DFT results

CuAu-ordered AlGaAs2 | SCAN | excess enthalpy over a mechanical mixture of F-43m GaAs and F-43m AlAs: 3.432 meV/atom